First-principles data

Compound & Space group & Method & Magnitude of the Ti spin magnetic moment with spin-orbit coupling [μ_B] \\
\hline
TiTaSb & I4/mmm & r2SCAN meta-GGA & 0.56 \\